1. Mo3TeSSe4 (Cm): rev-vdW-DF2 cell volume 378.6 Å³, number of atoms in the cell 18
2. PZO (Amm2): r²SCAN cell volume V 146.8 Å³, number of atoms in the cell 10